Computed values

GGA-PBEsol gives Ti3TaAl4 [#12] a minimum optical phonon frequency ω_min at the Γ point (imaginary modes negative) of 124.7 cm^-1, an electron-phonon coupling strength λ of 0.464 and an electronic mean free path ℓ at 300 K of 5.381 nm.
r²SCAN+rVV10 with HSE06 band edges gives Cl_O in SrSeO3 [#14] (Wyckoff site 4e at 0.35, -0.06, 0.77, growth conditions giving the lowest defect formation energy) a formation energy (charge +1, Fermi level at VBM) of -0.31 eV, a formation energy (charge 0, Fermi level at VBM) of 2.17 eV and a formation energy (charge -1, Fermi level at VBM) of 5.26 eV.
r²SCAN with HSE06 band edges predicts that Ca_Zr in ZrO2 [#29] (Δμ at the growth limit of lowest defect ΔHf) (remark: further charges may be stable) has a formation energy (charge 0, Fermi level at VBM) of 3.64 eV, a formation energy (charge -1, Fermi level at VBM) of 4.63 eV and a formation energy (charge -2, Fermi level at VBM) of 5.64 eV.
GGA-PBEsol predicts that La2Zn2Cu [#12] (remark: without LO-TO splitting) has a highest Γ-point phonon frequency of 199 cm^-1.
r²SCAN+rVV10 predicts that Cu(111) (Fm-3m) grown on Tl2PtCl6(111) (Fm-3m) (remark: this method failed a lab check: work of separation) has a work of separation per unit area of 1.11 J m⁻².
When Fe3Al (Fm-3m) is measured, the band gap is 0 eV (metallic, no gap). PBEsol+SOC predicts that L12 Fe3Al has a theoretical bandgap of 0.00 eV.
r²SCAN gives Ba2AgAl3 [#8] a V/N of 29.3 A^3/atom.
r²SCAN gives NiPtZn2 [#59] a formation energy of -0.43 eV per atom.
r²SCAN gives BaSrBiSbO6 [F-43m] an electron band mass of 0.35 m0.
r²SCAN predicts that HfTiRh [#107] has a plasma energy of 3.77 eV, a root-mean-square Fermi velocity of 3.90 ×10⁵ m/s, a product of resistivity and mean free path of 14.8 ×10⁻¹⁶ Ω m², a minimum plasma frequency of 3.36 eV, an ωp,max of 3.96 eV and an electrical resistivity times electron mean free path (ρ·λ) for transport along the best axis of 13.3 ×10⁻¹⁶ Ω m².
r²SCAN predicts that VFeAl [I4mm] has a Re(ε) at 633 nm of 2.8 and an imaginary permittivity ε″ at 633 nm of 23.
r²SCAN+rVV10 gives C14H14O4 [#2] a mean atoms-in-molecules (AIM) basin volume for C of 8.9 Å³, a mean atoms-in-molecules (AIM) basin volume for H of 5.5 Å³ and a mean atoms-in-molecules (AIM) basin volume for O of 15.4 Å³.
r²SCAN+rVV10 predicts that Sr2Ca2BiSbO [#107] (evaluated at temperature T = 300 K) has a lattice thermal conductivity of 3.4 W m-1 K-1, a lattice thermal conductivity without isotope scattering of 3.4 W m-1 K-1, a lattice thermal conductivity at a crystallite size of 100 nm of 2.2 W m-1 K-1, a thermal diffusivity due to phonons of 2.4 mm²/s, a volumetric heat capacity at constant volume of 1.41 MJ/(m³ K) and a heat-capacity-weighted phonon–phonon linewidth in per cent of frequency of 2.6.
r²SCAN gives La5RhSi2 [#62] a principal EFG component Vzz at the Rh site of 15.2 ×10²¹ V/m², an EFG asymmetry parameter η at the Rh site of 0.52, a principal EFG component Vzz at the Si site of 1.36 ×10²¹ V/m² and an EFG asymmetry parameter η at the Si site of 1.
r²SCAN+rVV10 gives Ni3Cu7 [C2/m] a compression modulus of 191 GPa.
r²SCAN predicts that Sr3TaO6 [#14] has a V/N of 15.2 A^3/atom.
r²SCAN+rVV10 gives CrMn2I6 [#12] (+0.5% isotropic strain within the (001) plane) a distance from Mn to its farthest first-shell neighbor of 2.938 Å and a strain component in the direction normal to (001) of -0.330 %.
r²SCAN predicts that LiB(OH)4 [#61] (evaluated at temperature T = 300 K) has a cubic-to-harmonic force ratio in percent at classical thermal displacements of 16.
MACE-MPA-0 (machine-learned potential) predicts that Ta8Co3C [P422] (remark: without LO-TO splitting) has a highest Γ-point phonon frequency of 302 cm^-1.
r²SCAN+rVV10 gives Ba4WN4I2 [#4] a principal EFG component Vzz at the W site of 9.89 ×10²¹ V/m² and an EFG asymmetry parameter η at the W site of 0.75.
r²SCAN predicts that CuGaF6 [R-3] has an rms thermal displacement of Cu atoms parallel to c at 298 K of 0.064 Å, an rms displacement of Cu perpendicular to c at 298 K of 0.067 Å, an rms thermal displacement of Ga atoms parallel to c at 298 K of 0.066 Å, an rms displacement of Ga perpendicular to c at 298 K of 0.069 Å, an rms thermal displacement of F atoms parallel to c at 298 K of 0.097 Å and an rms displacement of F perpendicular to c at 298 K of 0.092 Å.
r²SCAN predicts that LiRaGaF6 [#149] has a distance to the convex hull of 23 meV per atom, an E_coh of 4.64 eV per atom, a density ρ of 5.09 g/cm3 and a formation energy with SOC of -3.402 eV per atom.
r²SCAN gives PtSnO4 [#109] (evaluated at temperature T = 600 K) a phonon frequency at 50% of cumulative κ_lat (grain size 100 nm) of 100 cm^-1 and a phonon frequency at 90% of cumulative κ_lat (grain size 100 nm) of 202 cm^-1.
r²SCAN predicts that Rh2GeSb [P21/m] has a Rh-4d N(EF) per eV per Rh atom of 0.18, a Ge-4s N(EF) per eV per Ge atom of 0.018, a Ge-4p N(EF) per eV per Ge atom of 0.12, a Sb-5s N(EF) per eV per Sb atom of 0.029 and a Sb-5p N(EF) per eV per Sb atom of 0.13.
r²SCAN gives Ba4PdTi2O10 [#64] a distance to the convex hull of 0.0 meV per atom, an E_coh of 5.81 eV per atom and a density ρ of 5.97 g/cm3.
r²SCAN gives Y2Zn17 [#166] a highest phonon energy ħω_max of 34 meV.
HSE gives Sr2VN3 [C2/c] a theoretical Eg (direct) of 2.55 eV and a theoretical Eg (with SOC) of 2.55 eV.
GGA-PBEsol gives NdCo2In [Pmma] a Drude plasma energy ħω_p in the majority-spin channel of 2.5 eV, a density of states at the Fermi energy in the majority spin channel of 0.23 per eV per atom, a λ (majority spin) of 0.30, an electron–phonon transport coupling constant λtr for majority-spin carriers of 0.29, a spin-resolved plasma frequency (minority channel) of 2.0 eV and a N(EF) for minority spin of 1.19 per eV per atom.
HSE gives Sn2MgO3 [#31] a density ρ of 4.402 g/cm3, a mean nearest-neighbour distance of 1.989 Å, a cell parameter a of 3.321 Å, a lattice parameter b of 4.932 Å, a c of 14.26 Å and an average distance between Mg and its 3 nearest neighbours of 1.913 Å.
r²SCAN on a learned potential's paths predicts that migration of the Ca interstitial in Ca2Pt2Al [#15] (path: the easiest) has a diffusion energy barrier of 0.12 eV.
HSE predicts that V_Mg in MgGeO3 [#61] (Wyck. 8c, x/a = 0.16, y/b = 0.12, z/c = 0.51) has a (2+/0) defect level above the top of the valence band of 0.99 eV, a (2+/0) defect level below the bottom of the conduction band of 4.00 eV, a (0/-) defect level above the top of the valence band of 1.37 eV, a (0/-) defect level below the bottom of the conduction band of 3.63 eV, a (-/2-) defect level above the top of the valence band of 1.78 eV and a (-/2-) defect level below the bottom of the conduction band of 3.21 eV.
r²SCAN+rVV10 shifted to the HSE06 gap predicts that K2TlAs [#11] has a theoretical energy difference ΔE (absorption onset minus band gap) of 0.06 eV, a direct absorption onset at α = 10 μm⁻¹ of 1.62 eV, a coefficient of direct absorption for 589 nm light of 39 per μm and an ideal PCE at 0.5 μm absorber thickness (direct transitions only) of 28.3 %.